First-principles data

monoclinic As2 Au4 Ba1 (space group C2/m)
functional: r²SCAN
smallest interatomic separation: 2.454 Å

Sr3Au4Al2 (space group C2/m)
functional: r²SCAN
smallest interatomic separation: 2.578 Å